Compound & Symmetry & Theory & Result \\
\hline
ZrNbMo$_{2}$Ge$_{2}$ & P4mm, no. 99 & r²SCAN+SOC & conventional cell volume (Z = 1) 101.7 Å³; volume per atom 16.95 Å³ \\
Hf$_{3}$SnO$_{8}$ & P$\bar{1}$, no. 2 & HSEsol & volume of the unit cell 272.6 Å³; number of atoms in the cell 24 \\
BaPd$_{2}$Ga & Pmmn, no. 59 & DFT-r2SCAN & volume of the conventional unit cell (8 atoms) 189.3 Å³ \\
In$_{7}$Ge$_{3}$ & P$\bar{3}$, no. 147 & DFT-PBEsol & unit cell volume 1990 Å³; number of formula units Z 8; volume per atom 24.87 Å³ \\
C$_{6}$O$_{3}$N$_{6}$ & P6$_{3}$/m, no. 176 & r²SCAN+rVV10 & unit cell volume 379.2 Å³; number of atoms in the cell 30 \\
BaLuO6Cl & P312 & r²SCAN+D4 & volume of the unit cell 131.7 Å³; number of formula units Z 1; volume per atom 14.64 Å³ \\
Y$_{5}$Ag$_{3}$ & P4/mmm, no. 123 & DFT-r2SCAN & cell volume V 210.4 Å³; number of atoms in the cell 8; volume per atom 26.30 Å³ \\
CrPt$_{4}$NiP & P4/mmm, no. 123 & DFT-PBEsol & cell volume V (Z = 1) 98.79 Å³; volume per atom 14.11 Å³ \\
MgCoO2 & Pmc21 & PET-OMat-S (machine-learned potential) & conventional cell volume 98.14 Å³; number of atoms in the cell 8; volume per atom 12.27 Å³ \\
Fr$_{2}$PIBr$_{4}$ & I4mm, no. 107 & DFT-PBEsol & unit cell volume (Z = 2) 643.8 Å³; volume per atom 40.24 Å³ \\
In$_{2}$Al$_{2}$PAs$_{3}$ & Cm, no. 8 & DFT (LDA) & unit-cell volume 385.7 Å³; number of atoms in the cell 16; volume per atom 24.11 Å³ \\
MgCd$_{4}$SeS$_{4}$ & I$\bar{4}$, no. 82 & DFT-r2SCAN & unit cell volume (20 atoms) 508.8 Å³ \\
CaTiRhAgBi$_{3}$ & P4/nmm, no. 129 & DFT-r2SCAN & unit-cell volume 345.2 Å³; number of atoms in the cell 14 \\
Ba2BiCoO6 & I4/mmm & DFT-r2SCAN & cell volume V 283.0 Å³; number of atoms in the cell 20; volume per atom 14.15 Å³ \\
WMn$_{2}$GaB$_{4}$ & Pmmm, no. 47 & PET-OMat-S (machine-learned potential) & conventional cell volume (Z = 1) 74.73 Å³ \\
Nb$_{3}$Mo$_{3}$Os$_{2}$ & R32, no. 155 & DFT-r2SCAN & unit cell volume (hexagonal axes) 388.3 Å³; number of formula units Z 3 \\
NaLi$_{2}$AgI$_{4}$ & Ama2, no. 40 & DFT-HSE06 & unit-cell volume 1165 Å³; number of formula units Z 4 \\
LuZrBi & P4/nmm, no. 129 & PET-OMat-S (machine-learned potential) & unit cell volume 157.4 Å³; number of formula units Z 2 \\
MoSeTe & Cm, no. 8 & r²SCAN+rVV10 & unit cell volume 559.4 Å³; number of atoms in the cell 24 \\
Sr$_{2}$RhZn & Amm2, no. 38 & DFT-PBEsol & unit cell volume 217.5 Å³; number of formula units Z 2; volume per atom 27.19 Å³ \\
SrCd$_{2}$SnSi & I4mm, no. 107 & BLYP & volume of the unit cell (10 atoms) 283.4 Å³; volume per atom 28.34 Å³ \\
In3Al2N4Sb & Imm2 & DFT-r2SCAN & cell volume (20 atoms) 353.8 Å³; volume per atom 17.69 Å³ \\
La6SiAs2Te3 & C2/m & r²SCAN+rVV10 & unit cell volume (24 atoms) 762.2 Å³ \\
Fe5Ni & P-3m1 & MACE-MPA-0 (machine-learned potential) & conventional cell volume 70.59 Å³; number of atoms in the cell 6 \\
Zn$_{3}$Mg$_{3}$N$_{4}$ & P2/m, no. 10 & DFT-PBE & cell volume V (10 atoms) 124.2 Å³; volume per atom 12.42 Å³ \\
SbSe & Fm$\bar{3}$m, no. 225 & PET-MAD-S 1.6 (machine-learned potential) & volume of the unit cell 211.0 Å³; number of formula units Z 4; volume per atom 26.38 Å³ \\
Cd$_{4}$S$_{3}$Se & P3m1, no. 156 & PET-OMAD-S (machine-learned potential) & volume of the conventional unit cell 204.5 Å³; number of formula units Z 1; volume per atom 25.56 Å³ \\
InVO$_{4}$-III & - & MACE-MPA-0 (machine-learned potential) & cell volume V (Z = 4) 346.8 Å³; volume per atom 14.45 Å³ \\
B$_{2}$SbAs & P$\bar{4}$m2, no. 115 & SevenNet-l3i5 (machine-learned potential) & unit cell volume 63.40 Å³; number of formula units Z 1 \\
Cu$_{2}$Ti$_{5}$O$_{12}$ & P$\bar{1}$, no. 2 & r²SCAN+U+rVV10 & unit cell volume (Z = 2) 422.2 Å³ \\
Mg$_{3}$ZnW$_{4}$N$_{8}$ & C2/m, no. 12 & DFT-PBEsol & volume of the unit cell (32 atoms) 309.7 Å³ \\
Y10C3Bi4 & I4/mmm & r²SCAN+rVV10 & volume of the conventional unit cell (Z = 2) 838.1 Å³ \\